{"formula": "potassium tantalum niobium oxide K2TaNbO6", "sg": "R3m, rhombohedral", "xc": "MACE-MPA-0 (machine-learned potential)", "unit cell volume (hexagonal axes) [Å³]": 402.2, "number of atoms in the cell": 30}
{"formula": "SiTi", "sg": "Fm-3m, cubic", "xc": "DFT (r2SCAN)", "unit cell volume (Z = 4) [Å³]": 131.8}